Calculated properties

When tetragonal AgGaSiSe4 in I-4 is calculated with r²SCAN, the unit-cell volume (14 atoms) is 357.4 Å³ and the volume per atom is 25.53 Å³.

When monoclinic Bi2FeHfO6 in P21/c is calculated with r2SCAN+U, the unit cell volume is 263.8 Å³ and the number of formula units Z is 2.

When tetragonal cobalt distannide (CoSn2) in I4/mcm is calculated with r²SCAN, the unit cell volume (Z = 4) is 216.1 Å³.

When orthorhombic Nb3W3Mo2 in Cmm2 is calculated with r²SCAN, the cell volume is 264.2 Å³, the number of atoms in the cell is 16 and the volume per atom is 16.51 Å³.